Calculated properties

Task: estimate the HSE06 hybrid DFT result for La₅YN₆ (space group C2/m).
Answer: computed smallest direct band-gap energy Eg,dir 0.82 eV, computed band-gap energy (incl. SOC) 0.74 eV and computed lowest direct energy gap with spin–orbit effects 0.74 eV